- TaZn2 in Fd-3m: r²SCAN interband part of Im ε(ω) at a photon energy of 3 eV 15, interband part of Im ε(ω) at a photon energy of 5 eV 9.5
- V<sub>6</sub>GaAs in Pm-3: r²SCAN interband part of Im ε(ω) at a photon energy of 0.5 eV 73, interband part of Im ε(ω) at a photon energy of 0.75 eV 46, interband part of Im ε(ω) at a photon energy of 1 eV 40, interband part of Im ε(ω) at a photon energy of 1.25 eV 42, interband part of Im ε(ω) at a photon energy of 1.5 eV 37, interband part of Im ε(ω) at a photon energy of 2 eV 32
- RaInP in Pnma: r²SCAN+rVV10 interband part of Im ε(ω) at a photon energy of 0.5 eV 14, interband part of Im ε(ω) at a photon energy of 0.75 eV 9.0, interband part of Im ε(ω) at a photon energy of 1 eV 5.6, interband part of Im ε(ω) at a photon energy of 1.25 eV 5.2, interband part of Im ε(ω) at a photon energy of 1.5 eV 4.8, interband part of Im ε(ω) at a photon energy of 2 eV 11
- Ca<sub>2</sub>AgSb in P4/mmm: r²SCAN+rVV10 interband part of Im ε(ω) at a photon energy of 3 eV 8.9, interband part of Im ε(ω) at a photon energy of 5 eV 5.8
- YScPdCu in F-43m: r²SCAN interband part of Im ε(ω) at a photon energy of 0.5 eV 41, interband part of Im ε(ω) at a photon energy of 0.75 eV 19, interband part of Im ε(ω) at a photon energy of 1 eV 12, interband part of Im ε(ω) at a photon energy of 1.25 eV 7.0, interband part of Im ε(ω) at a photon energy of 1.5 eV 7.4, interband part of Im ε(ω) at a photon energy of 2 eV 8.1
- Y<sub>6</sub>Bi<sub>2</sub>SbSe<sub>3</sub> in C2/m: r²SCAN+rVV10 interband part of Im ε(ω) at a photon energy of 3 eV 10, interband part of Im ε(ω) at a photon energy of 5 eV 9.5
- Mg4Pd5Au in P4/mmm: r²SCAN interband part of Im ε(ω) at a photon energy of 0.5 eV 60, interband part of Im ε(ω) at a photon energy of 0.75 eV 28, interband part of Im ε(ω) at a photon energy of 1 eV 18, interband part of Im ε(ω) at a photon energy of 1.25 eV 14, interband part of Im ε(ω) at a photon energy of 1.5 eV 14, interband part of Im ε(ω) at a photon energy of 2 eV 12
- Y<sub>3</sub>N<sub>2</sub>S in P-3m1: r²SCAN interband part of Im ε(ω) at a photon energy of 3 eV 0.63, interband part of Im ε(ω) at a photon energy of 5 eV 5.2